{"formula": "Mn2CuNiSe4", "sg": "P-42m", "xc": "WC", "remark": "another spin order may be lower", "total magnetic moment [μB per formula unit]": 6.99}
{"formula": "RhPtNiGa", "sg": "F-43m", "xc": "DFT (LDA)", "remark": "another spin order may be lower", "net magnetic moment [μB per formula unit]": 0.72}
{"formula": "K2EuSi4O10F", "sg": "P21/m", "xc": "DFT-r2SCAN", "net moment per formula unit [μB]": 6.00}
{"formula": "CuInTe2", "sg": "P2_12_12_1", "xc": "r2SCAN+rVV10", "magnetic moment [μB/formula unit]": 0.00}
{"formula": "MnAl", "sg": "Pm-3m", "xc": "r2SCAN+SOC", "remark": "another spin order may be lower", "net magnetic moment [μB per formula unit]": 3.20}
{"formula": "TlNbO2F2", "sg": "Pc", "xc": "r2SCAN+rVV10", "total spin moment [μB per formula unit]": 0.00}
{"formula": "HBO2", "sg": "R-3m", "xc": "r2SCAN+U", "net moment [μB/formula unit]": 0.00}
{"formula": "orthorhombic CrVO4", "sg": "Cmcm", "xc": "DFT-r2SCAN", "net magnetic moment [μB per formula unit]": 0.00}
{"formula": "TaBeB", "sg": "P6_3/mmc", "xc": "DFT-r2SCAN", "magnetic moment [μB/formula unit]": 0.00}
{"formula": "RbNaSi4O9", "sg": "R3", "xc": "DFT-r2SCAN", "magnetic moment per formula unit [μB]": 0.00}
{"formula": "MgSn2WO6", "sg": "R3", "xc": "DFT-HSE06", "total spin moment [μB per formula unit]": 0.00}
{"formula": "olivine-type Ca2GeS4", "xc": "DFT-r2SCAN", "net moment [μB/formula unit]": 0.00}
{"formula": "VAs2", "sg": "C2/m", "xc": "DFT-r2SCAN", "magnetic moment [μB/formula unit]": 0.00}
{"formula": "CrRu2In", "sg": "R-3m", "xc": "PBEsol+SOC", "remark": "not the ground state", "M_tot per f.u. [Bohr magnetons]": 0.00}
{"formula": "Mg3NiPd2", "sg": "Cmmm", "xc": "DFT-r2SCAN", "remark": "the magnetic order is undecided", "magnetic moment per formula unit [μB]": 0.31}
{"formula": "Gd2Mn3Sb4S12", "sg": "Cm", "xc": "PBE+U", "remark": "another spin order may be lower", "total spin moment per formula unit [μB]": 9.01}
{"formula": "Co5Al", "sg": "P4/mmm", "xc": "rev-vdW-DF2", "net magnetic moment [μB per formula unit]": 6.77}
{"formula": "MnHf7O16", "sg": "P1", "xc": "r2SCAN0", "remark": "the magnetic order is undecided", "magnetic moment [μB per formula unit]": 3.00}
{"formula": "K3Li2F7", "sg": "P2/m", "xc": "DFT-r2SCAN", "total magnetic moment [μB/formula unit]": 2.00}
{"formula": "α-SnO", "xc": "DFT-HSE06", "magnetic moment per formula unit [μB]": 0.00}
{"formula": "CsTlTcF6", "sg": "P42nm", "xc": "DFT-r2SCAN", "total spin moment [μB per formula unit]": 3.00}
{"formula": "HgB2S4", "sg": "R-3", "xc": "r2SCAN+rVV10", "net moment [μB/formula unit]": 0.00}
{"formula": "Pb2SCl2", "sg": "P-3m1", "xc": "r2SCAN+rVV10", "total magnetic moment per formula unit [μB]": 0.00}
{"formula": "Pt3Tl2Pb", "sg": "P6/mmm", "xc": "DFT-PBE", "magnetic moment [μB per formula unit]": 0.00}
{"formula": "Fe2PtAl3", "sg": "P4/mmm", "xc": "DFT-PBEsol", "magnetic moment [μB/formula unit]": 0.49}
{"formula": "WNiIrCo", "sg": "Ama2", "xc": "DFT-HSE06", "remark": "another spin order may be lower", "net magnetic moment [μB/formula unit]": 1.95}
{"formula": "Pr2Pt2In", "sg": "P4/mbm", "xc": "DFT-HSE06", "remark": "other calculations of this phase find no net moment", "net magnetic moment [μB per formula unit]": 4.15}
{"formula": "ScRh2Al3", "sg": "P6/mmm", "xc": "DFT-r2SCAN", "magnetic moment per formula unit [μB]": 0.00}
{"formula": "RbAuS3", "sg": "C2/c", "xc": "r2SCAN+rVV10", "total magnetic moment [μB per formula unit]": 0.00}
{"formula": "CoGaSn2Sb3", "sg": "P1", "xc": "r2SCAN+rVV10", "remark": "the magnetic order is undecided", "net magnetic moment [μB per formula unit]": 0.00}
{"formula": "La2PdPb6", "sg": "Fm-3m", "xc": "DFT-r2SCAN", "net magnetic moment [μB per formula unit]": 0.00}
{"formula": "Ba2LaRuO6", "sg": "C2/m", "xc": "DFT-r2SCAN", "total spin moment [μB per formula unit]": 0.00}